## rhombohedral ScInO [R-3m]
r2SCAN results
unscreened free-carrier plasma energy ħω_p: 4.59 eV
minimum unscreened ħω_p over polarizations: 1.62 eV
lowest-energy plasmon: 12.60 eV
plasmonic FOM (−Re ε/Im ε) at 633 nm: 0.14
solar absorptance of an opaque sample: 39 %
visible transmittance T_vis at a film thickness of 10 nm: 27 %

## tetragonal CsGa2Bi2 [I4/mmm]
r2SCAN+rVV10 results
unscreened free-carrier plasma energy ħω_p: 3.69 eV
minimum unscreened ħω_p over polarizations: 0.51 eV
lowest-energy plasmon: 1.07 eV
above-plasmon transparency window width: 0.00 eV
solar absorptance of an opaque sample: 57 %
visible transmittance T_vis at a film thickness of 10 nm: 34 %

## monoclinic HfAgAu4 [C2/m]
r2SCAN results
unscreened free-carrier plasma energy ħω_p: 5.20 eV
minimum unscreened ħω_p over polarizations: 4.78 eV
lowest-energy plasmon: 10.15 eV
solar absorptance of an opaque sample: 45 %
visible transmittance T_vis at a film thickness of 10 nm: 30 %
hyperbolic spectral bandwidth Δ(ħω): 0.00 eV

## tetragonal HfPtAu [P4/mmm]
r2SCAN results
unscreened free-carrier plasma energy ħω_p: 4.35 eV
minimum unscreened ħω_p over polarizations: 3.49 eV
lowest-energy plasmon: 11.70 eV
solar absorptance of an opaque sample: 55 %
visible transmittance T_vis at a film thickness of 10 nm: 35 %
hyperbolic spectral bandwidth Δ(ħω): 0.00 eV

## orthorhombic CaAgAl4 [Cmcm]
r2SCAN results
unscreened free-carrier plasma energy ħω_p: 4.48 eV
minimum unscreened ħω_p over polarizations: 3.36 eV
lowest-energy plasmon: 13.49 eV
plasmonic FOM (−Re ε/Im ε) at 633 nm: 0.27
solar absorptance of an opaque sample: 32 %
visible transmittance T_vis at a film thickness of 10 nm: 14 %

## La2GaP [Cmcm]
r2SCAN+rVV10 results
unscreened free-carrier plasma energy ħω_p: 2.25 eV
minimum unscreened ħω_p over polarizations: 0.65 eV
lowest-energy plasmon: 12.53 eV
solar absorptance of an opaque sample: 59 %
visible transmittance T_vis at a film thickness of 10 nm: 35 %
hyperbolic spectral bandwidth Δ(ħω): 0.00 eV

## tetragonal Sc5Mg2RuIr2 [P4/mbm]
r2SCAN results
unscreened free-carrier plasma energy ħω_p: 2.44 eV
minimum unscreened ħω_p over polarizations: 1.80 eV
lowest-energy plasmon: 11.99 eV
plasmonic FOM (−Re ε/Im ε) at 633 nm: 0.26
solar absorptance of an opaque sample: 41 %
visible transmittance T_vis at a film thickness of 10 nm: 28 %

## monoclinic AgSe2 [C2/m]
r2SCAN+rVV10 results
unscreened free-carrier plasma energy ħω_p: 2.18 eV
minimum unscreened ħω_p over polarizations: 0.98 eV
lowest-energy plasmon: 17.22 eV
solar absorptance of an opaque sample: 57 %
visible transmittance T_vis at a film thickness of 10 nm: 53 %
hyperbolic spectral bandwidth Δ(ħω): 0.03 eV

## cubic Ra2PtScO6 [Fm-3m]
r2SCAN results
unscreened free-carrier plasma energy ħω_p: 1.48 eV
lowest-energy plasmon: 0.75 eV
above-plasmon transparency window width: 0.11 eV
solar absorptance of an opaque sample: 83 %
visible transmittance T_vis at a film thickness of 10 nm: 89 %
interband ε_2 averaged over 800–2500 nm: 1.9

## tetragonal MgFeGa [P4/nmm]
r2SCAN results
unscreened free-carrier plasma energy ħω_p: 5.52 eV
minimum unscreened ħω_p over polarizations: 5.10 eV
lowest-energy plasmon: 14.72 eV
plasmonic FOM (−Re ε/Im ε) at 633 nm: 0.30
solar absorptance of an opaque sample: 37 %
visible transmittance T_vis at a film thickness of 10 nm: 31 %

## orthorhombic Ca2NiRhN2 [Pmmm]
r2SCAN results
unscreened free-carrier plasma energy ħω_p: 4.98 eV
minimum unscreened ħω_p over polarizations: 1.37 eV
lowest-energy plasmon: 7.65 eV
plasmonic FOM (−Re ε/Im ε) at 633 nm: 0.30
solar absorptance of an opaque sample: 45 %

## Sc3HfGeSi7 [Pmm2]
r2SCAN results
unscreened free-carrier plasma energy ħω_p: 4.58 eV
minimum unscreened ħω_p over polarizations: 2.75 eV
lowest-energy plasmon: 17.52 eV
solar absorptance of an opaque sample: 42 %
visible transmittance T_vis at a film thickness of 10 nm: 22 %
hyperbolic spectral bandwidth Δ(ħω): 0.00 eV

## orthorhombic Ba2Au6AlGe [Immm]
r2SCAN results
unscreened free-carrier plasma energy ħω_p: 4.29 eV
minimum unscreened ħω_p over polarizations: 4.20 eV
lowest-energy plasmon: 10.22 eV
plasmonic FOM (−Re ε/Im ε) at 633 nm: 0.43
solar absorptance of an opaque sample: 41 %
visible transmittance T_vis at a film thickness of 10 nm: 41 %

## orthorhombic Zr4Ru3Rh [Pmmm]
r2SCAN results
unscreened free-carrier plasma energy ħω_p: 4.54 eV
minimum unscreened ħω_p over polarizations: 4.16 eV
lowest-energy plasmon: 11.60 eV
solar absorptance of an opaque sample: 44 %
visible transmittance T_vis at a film thickness of 10 nm: 27 %
hyperbolic spectral bandwidth Δ(ħω): 0.00 eV

## monoclinic MgCu3Al9 [C2/m]
r2SCAN results
unscreened free-carrier plasma energy ħω_p: 5.81 eV
minimum unscreened ħω_p over polarizations: 5.04 eV
lowest-energy plasmon: 15.63 eV
plasmonic FOM (−Re ε/Im ε) at 633 nm: 0.94
solar absorptance of an opaque sample: 19 %
visible transmittance T_vis at a film thickness of 10 nm: 10 %

## tetragonal Sc2TiInC [P4/mmm]
r2SCAN results
unscreened free-carrier plasma energy ħω_p: 2.43 eV
lowest-energy plasmon: 7.88 eV
solar absorptance of an opaque sample: 53 %
visible transmittance T_vis at a film thickness of 10 nm: 19 %
interband ε_2 averaged over 800–2500 nm: 11